With PET-MAD-S 1.6 (machine-learned potential), we obtain for trigonal In3NAsSb (space group P3m1, trigonal) a unit-cell volume of 306.2 Å³ and a number of atoms in the cell of 12.
With r²SCAN, we obtain for hexagonal InNbS2 (space group P-6m2, hexagonal) a volume of the conventional unit cell of 83.36 Å³ and a number of formula units Z of 1.